Calculated properties

| Formula | Symmetry | Theory | Result |
|---|---|---|---|
| dinickel diphosphate | C2/m | r2SCAN+U | volume of the conventional unit cell 231.4 Å³; number of atoms in the cell 22 |
| AlInBeS₄ | I-4 | r2SCAN+rVV10 | unit cell volume 285.7 Å³; number of atoms in the cell 14; volume per atom 20.41 Å³ |
| Al₄InN₅ | I-4 | r2SCAN+SOC | unit-cell volume 225.7 Å³; number of formula units Z 2 |
| GeTiO₄ | Cmmm | r²SCAN | unit-cell volume 118.6 Å³; number of atoms in the cell 12 |